RbCdSb (P4/nmm) by rSCAN → cell volume V (6 atoms) 208.2 Å³
GaIn5Co8Cu2 (I4/mmm) by SevenNet-0 (machine-learned potential) → conventional cell volume 451.0 Å³, number of atoms in the cell 32, volume per atom 14.09 Å³